{"compound": "Ti4Zn2CN", "space_group": "P-3m1", "method": "r²SCAN", "interband ε2 (0.5 eV)": 29, "interband ε2 (0.75 eV)": 39, "interband ε2 (1 eV)": 29, "interband ε2 (1.25 eV)": 25, "interband ε2 (1.5 eV)": 18, "interband ε2 (2 eV)": 14}
{"compound": "Ruddlesden–Popper NaNdTiO₄", "space_group": "P4/nmm, tetragonal", "method": "r²SCAN", "quadrupole coupling size (Ti) [MHz]": 14.4, "highest NQR line (Ti) [MHz]": 3.09}
{"compound": "radium bismuth platinum oxide RaBiPtO₆", "space_group": "P312, trigonal", "method": "r²SCAN", "sizes of spin moments (with spin-orbit coupling, Pt) [μB]": 0.28}
{"compound": "V4BP3", "space_group": "P63/mmc", "system": "spin-orbit: if heavy", "method": "r²SCAN", "logarithmic mean energy of the phonons that couple [meV]": 31.7, "product of λ and the phonons' mean square energy in r2SCAN, with any correction for spin-orbit coupling [meV²]": 426}